First-principles data

| formula | space group | system | method | result |
|---|---|---|---|---|
| Ag$_6$MoF$_{12}$ | R$\bar{3}$, No. 148 | - | r2SCAN | bulk modulus K 41 GPa |
| TlBO3 | R-3c | (10-14) surface, on: cation | r2SCAN | E$_{ads}$(CO) on a metal or metalloid ion -0.31 eV |
| Nb$_2$Cr$_3$Ru | P6$_3$/mmc, No. 194 | - | r2SCAN | DOS(E$_F$) 0.98 per eV per atom |
| C$_{18}$H$_{13}$FO$_2$ | P2$_1$, No. 4 | - | r2SCAN+rVV10 | effective mass of electrons 18.00 m_e |
| ScAlN$_2$ | C2/m, No. 12 | - | r2SCAN | effective mass of electrons 0.38 m_e |
| Y$_2$Ag$_3$Au$_2$ | Cmmm, No. 65 | - | r2SCAN | average Bader volume per Y atom 15.4 Å^3; average Bader volume per Ag atom 22.5 Å^3; average Bader volume per Au atom 25.7 Å^3 |
| KAuHfTe$_3$ | P2$_1$/m, No. 11 | - | r2SCAN+rVV10 | average K Bader charge 0.79 e; average Au Bader charge -0.36 e; average Hf Bader charge 1.86 e; average Te Bader charge -0.76 e |
| MgMnTi$_2$O$_6$ | R3, No. 146 | - | r2SCAN+U and HSE06 | clamped-ion dielectric permittivity ε(∞) 4.62; ε$_{ion}$ 14.7; index of refraction (n) 2.15; birefringence magnitude 0.206; below-bandgap Fresnel reflectance 0.133; high-frequency polarizability α$_∞$ 13.8 Å³ per formula unit |